DFT results

[r2SCAN] V5MoAl2 (space group P-4m2): magnetic moment = 2.74 μB/formula unit
[LDA] MnFe3Al4 (space group P4/mmm): total spin moment = 3.46 μB per formula unit
[HSEsol] Mg11Cd6SnSe6S12 (space group P1): total magnetic moment = 0.00 μB/formula unit
[r2SCAN] Ba3LaPd3Si20 (space group Pm-3n): magnetic moment = 0.00 μB per formula unit
[HSE06] TiMnIrRu (space group P4/nmm) (remark: another spin order may be lower): total spin moment per formula unit = 4.27 μB
[LDA] NbNiCo4 (space group F-43m): net magnetic moment = 3.29 μB per formula unit
[r2SCAN] UPdAs2 (space group P4/nmm) (remark: another spin order may be lower): net magnetic moment = 1.52 μB per formula unit
[r2SCAN] Ta4CoGe (space group P4/mcc): net magnetic moment = 0.00 μB/formula unit
[r²SCAN+rVV10] Y3H2 (space group P63/mmc): net moment per formula unit = 0.00 μB
[r²SCAN+rVV10] Fe2Zn3 (space group I4/mmm): magnetic moment = 5.12 μB per formula unit
[optB86b-vdW] NdTe2Se (space group Cmcm) (remark: 4f moments left out): net magnetic moment = 0.00 μB/formula unit
[r²SCAN+rVV10] Ti2TaO6Br (space group Cmcm): magnetic moment = 0.00 μB per formula unit
[r²SCAN+rVV10] Ge8VAs7Te20 (space group Cm) (remark: the magnetic order is undecided): net magnetic moment per formula unit = 2.07 μB
[PBEsol] Ta35WN18 (space group Cm): magnetic moment = 0.00 μB/formula unit
[r²SCAN+U] Na2CoF4 (space group Pbam): magnetic moment = 0.00 μB per formula unit
[r²SCAN+rVV10] Cu6PtTe6 (space group P-31m): magnetic moment = 0.00 μB/formula unit
[r²SCAN+U] SrCoF6 (space group R-3m): total magnetic moment = 0.00 μB/formula unit
[PBE+U] AgInMn2O6 (space group C2/c): net magnetic moment per formula unit = 0.00 μB
[r²SCAN+rVV10] Bi3O5 (space group C2/m): net magnetic moment = 0.00 μB per formula unit
[r2SCAN] AlAsO4 (space group P2/c): net magnetic moment per formula unit = 0.00 μB
[PBE] TiNiAl2 (space group I4/mmm) (remark: another spin order may be lower): total magnetic moment = 1.06 μB/formula unit
[optB88-vdW] potassium red bronze (KMo3O9): magnetic moment = 0.00 μB per formula unit
[r2SCAN] Sr2Au5Zn5 (space group Cmmm): net moment per formula unit = 0.00 μB
[r²SCAN+rVV10] Zr3CoAl3Sn2 (space group P-62m): net moment = 1.49 μB/formula unit
[r²SCAN+rVV10] SrZnBi2 (space group I4/mmm): magnetic moment = 0.00 μB/formula unit
[r²SCAN+rVV10] SiP2N4S (space group P-3): magnetic moment per formula unit = 0.00 μB
[r²SCAN+rVV10] Ba2Nb2O7 (space group Imma): magnetic moment per formula unit = 0.00 μB
[HSE06] Bi6TiO8(PO4)2 (space group C2): magnetic moment = 0.00 μB per formula unit
[HSE06] NaLiMn2Se4 (space group Pm) (remark: another spin order may be lower): magnetic moment per formula unit = 8.0 μB
[r²SCAN+U] Nb3Cu2Tl2 (space group P4/mmm): magnetic moment = 0.00 μB per formula unit
[r2SCAN] Cs2ReO2F4 (space group C2/m) (remark: the magnetic order is undecided): magnetic moment = 1.00 μB per formula unit
[r2SCAN] Rb2NaSbF6 (space group Fm-3m): magnetic moment per formula unit = 0.00 μB